Crystal, Symmetry, Method, Result, observed
ordered AgGaTe1.5S0.5, C2, r2SCAN+rVV10 and r2SCAN, strongest Raman line 175 cm-1; strongest Raman line percent of area 31; strongest Raman line efficiency 5100 ×10⁻⁹ per cm per sr; total Raman efficiency 16000 ×10⁻⁹ per cm per sr; mean electronic permittivity 8.99, -
GaS, R3m, r2SCAN+rVV10 and r2SCAN, strongest Raman line 189 cm-1; strongest Raman line percent of area 59; strongest Raman line efficiency 1900 ×10⁻⁹ per cm per sr; total Raman efficiency 3300 ×10⁻⁹ per cm per sr; mean electronic permittivity 5.90, "GaS (hexagonal, P63/mmc): electronic permittivity 5.3 (along c)"
ordered Ga0.25Al0.75N, Pmn2_1, r2SCAN meta-GGA, strongest Raman line 600 cm-1; strongest Raman line percent of area 21; strongest Raman line efficiency 29 ×10⁻⁹ per cm per sr; total Raman efficiency 140 ×10⁻⁹ per cm per sr; mean electronic permittivity 4.47, -
chalcopyrite magnesium silicon nitride, I-42d, r2SCAN meta-GGA, strongest Raman line 631 cm-1; strongest Raman line percent of area 31; strongest Raman line efficiency 13 ×10⁻⁹ per cm per sr; total Raman efficiency 42 ×10⁻⁹ per cm per sr; mean electronic permittivity 4.16, -
ZnIn2TeSe3, P1, r2SCAN+rVV10 and r2SCAN, strongest Raman line 126 cm-1; strongest Raman line percent of area 48; strongest Raman line efficiency 6700 ×10⁻⁹ per cm per sr; total Raman efficiency 14000 ×10⁻⁹ per cm per sr; mean electronic permittivity 7.39, -
AgZn2InTe4, I-42m, r2SCAN+rVV10 and r2SCAN, strongest Raman line 128 cm-1; strongest Raman line percent of area 43; strongest Raman line efficiency 3800 ×10⁻⁹ per cm per sr; total Raman efficiency 9000 ×10⁻⁹ per cm per sr; mean electronic permittivity 8.69, -
Bi3W2SbO12, P1, r2SCAN meta-GGA, strongest Raman line 796 cm-1; strongest Raman line percent of area 17; strongest Raman line efficiency 730 ×10⁻⁹ per cm per sr; total Raman efficiency 4300 ×10⁻⁹ per cm per sr; mean electronic permittivity 5.65, -
SrSnS3, Pnma, r2SCAN meta-GGA, strongest Raman line 300 cm-1; strongest Raman line percent of area 37; strongest Raman line efficiency 7200 ×10⁻⁹ per cm per sr; total Raman efficiency 19000 ×10⁻⁹ per cm per sr; mean electronic permittivity 7.06, -
LiSbF4, P213, r2SCAN meta-GGA, strongest Raman line 568 cm-1; strongest Raman line percent of area 36; strongest Raman line efficiency 79 ×10⁻⁹ per cm per sr; total Raman efficiency 220 ×10⁻⁹ per cm per sr; mean electronic permittivity 2.55, -
Mg4B6O12S, I-43m, r2SCAN meta-GGA, strongest Raman line 375 cm-1; strongest Raman line percent of area 23; strongest Raman line efficiency 3.6 ×10⁻⁹ per cm per sr; total Raman efficiency 15 ×10⁻⁹ per cm per sr; mean electronic permittivity 2.84, -
cubic Laves phase HfCo2, -, r2SCAN meta-GGA, strongest Raman line 137 cm-1, -
AgMg2GaSe4, I-42m, r2SCAN+rVV10 and r2SCAN, strongest Raman line 199 cm-1; strongest Raman line percent of area 32; strongest Raman line efficiency 630 ×10⁻⁹ per cm per sr; total Raman efficiency 2000 ×10⁻⁹ per cm per sr; mean electronic permittivity 5.54, -
CaNb2O6, C2/m, r2SCAN meta-GGA, strongest Raman line 862 cm-1; strongest Raman line percent of area 25; strongest Raman line efficiency 380 ×10⁻⁹ per cm per sr; total Raman efficiency 1500 ×10⁻⁹ per cm per sr; mean electronic permittivity 3.96, -
Mg3Se2S, Cc, r2SCAN+rVV10 and r2SCAN, strongest Raman line 301 cm-1; strongest Raman line percent of area 16; strongest Raman line efficiency 9.2 ×10⁻⁹ per cm per sr; total Raman efficiency 58 ×10⁻⁹ per cm per sr; mean electronic permittivity 4.10, -
zirconium molybdate phosphate, Pbcn, r2SCAN meta-GGA, strongest Raman line 986 cm-1; strongest Raman line percent of area 15; strongest Raman line efficiency 120 ×10⁻⁹ per cm per sr; total Raman efficiency 770 ×10⁻⁹ per cm per sr; mean electronic permittivity 3.11, -
scandium tantalate, Pnc2, r2SCAN meta-GGA, strongest Raman line 287 cm-1; strongest Raman line percent of area 12; strongest Raman line efficiency 120 ×10⁻⁹ per cm per sr; total Raman efficiency 1000 ×10⁻⁹ per cm per sr; mean electronic permittivity 4.73, -
Ca2TiO(PO4)2, Cc, r2SCAN meta-GGA, strongest Raman line 135 cm-1; strongest Raman line percent of area 12; strongest Raman line efficiency 330 ×10⁻⁹ per cm per sr; total Raman efficiency 2800 ×10⁻⁹ per cm per sr; mean electronic permittivity 3.50, -
lanthanum copper oxysulfide, P4/nmm, r2SCAN meta-GGA, strongest Raman line 64 cm-1; strongest Raman line percent of area 44; strongest Raman line efficiency 1500 ×10⁻⁹ per cm per sr; total Raman efficiency 3300 ×10⁻⁹ per cm per sr; mean electronic permittivity 6.65, -
Mg2NiO4, Imma, r2SCAN+U and r2SCAN, strongest Raman line 602 cm-1; strongest Raman line percent of area 36; strongest Raman line efficiency 1400 ×10⁻⁹ per cm per sr; total Raman efficiency 3800 ×10⁻⁹ per cm per sr; mean electronic permittivity 5.40, -
MgAlO(PO4), P2_1/c, r2SCAN meta-GGA, strongest Raman line 1025 cm-1; strongest Raman line percent of area 28; strongest Raman line efficiency 18 ×10⁻⁹ per cm per sr; total Raman efficiency 65 ×10⁻⁹ per cm per sr; mean electronic permittivity 2.40, -
RbMg(CO3)F, P-62m, r2SCAN meta-GGA, strongest Raman line 141 cm-1; strongest Raman line percent of area 32; strongest Raman line efficiency 23 ×10⁻⁹ per cm per sr; total Raman efficiency 71 ×10⁻⁹ per cm per sr; mean electronic permittivity 2.34, -
Na2Ta4O11, R-3c, r2SCAN meta-GGA, strongest Raman line 179 cm-1; strongest Raman line percent of area 19; strongest Raman line efficiency 140 ×10⁻⁹ per cm per sr; total Raman efficiency 720 ×10⁻⁹ per cm per sr; mean electronic permittivity 4.76, -
thallium aluminum molybdate, P-3m1, r2SCAN meta-GGA, strongest Raman line 373 cm-1; strongest Raman line percent of area 31; strongest Raman line efficiency 220 ×10⁻⁹ per cm per sr; total Raman efficiency 710 ×10⁻⁹ per cm per sr; mean electronic permittivity 3.26, -
Ti3GeO8, C222, r2SCAN meta-GGA, strongest Raman line 176 cm-1; strongest Raman line percent of area 22; strongest Raman line efficiency 750 ×10⁻⁹ per cm per sr; total Raman efficiency 3400 ×10⁻⁹ per cm per sr; mean electronic permittivity 5.42, -
CaNb4O11, P6322, r2SCAN meta-GGA, strongest Raman line 153 cm-1; strongest Raman line percent of area 19; strongest Raman line efficiency 290 ×10⁻⁹ per cm per sr; total Raman efficiency 1500 ×10⁻⁹ per cm per sr; mean electronic permittivity 5.51, -
LiLa4AuO8, Cmmm, r2SCAN meta-GGA, strongest Raman line 612 cm-1; strongest Raman line percent of area 34; strongest Raman line efficiency 320 ×10⁻⁹ per cm per sr; total Raman efficiency 940 ×10⁻⁹ per cm per sr; mean electronic permittivity 4.50, -
Mg3InGaO6, R3m, r2SCAN meta-GGA, strongest Raman line 626 cm-1; strongest Raman line percent of area 24; strongest Raman line efficiency 19 ×10⁻⁹ per cm per sr; total Raman efficiency 79 ×10⁻⁹ per cm per sr; mean electronic permittivity 3.33, -
rhombohedral tungsten disulfide, -, r2SCAN+rVV10 and r2SCAN, strongest Raman line 356 cm-1; strongest Raman line percent of area 56; strongest Raman line efficiency 1800 ×10⁻⁹ per cm per sr; total Raman efficiency 3300 ×10⁻⁹ per cm per sr; mean electronic permittivity 10.71, "electronic permittivity 6.8 (3R, along c, 77 K, derived from reflectance at 0.83 um, liquid-nitrogen temperature)"
MgHgSeS, R3m, r2SCAN+rVV10 and r2SCAN, strongest Raman line 251 cm-1; strongest Raman line percent of area 35; strongest Raman line efficiency 430 ×10⁻⁹ per cm per sr; total Raman efficiency 1200 ×10⁻⁹ per cm per sr; mean electronic permittivity 6.60, -
Ba5SrO6, C2/m, r2SCAN meta-GGA, strongest Raman line 303 cm-1; strongest Raman line percent of area 46; strongest Raman line efficiency 12 ×10⁻⁹ per cm per sr; total Raman efficiency 26 ×10⁻⁹ per cm per sr; mean electronic permittivity 3.84, -
paralstonite Ba0.5Ca0.5CO3, -, r2SCAN meta-GGA, strongest Raman line 142 cm-1; strongest Raman line percent of area 19; strongest Raman line efficiency 43 ×10⁻⁹ per cm per sr; total Raman efficiency 230 ×10⁻⁹ per cm per sr; mean electronic permittivity 2.69, -
SnSb2Se5, P1, r2SCAN+rVV10 and r2SCAN, strongest Raman line 175 cm-1; strongest Raman line percent of area 14; strongest Raman line efficiency 4200 ×10⁻⁹ per cm per sr; total Raman efficiency 30000 ×10⁻⁹ per cm per sr; mean electronic permittivity 6.94, -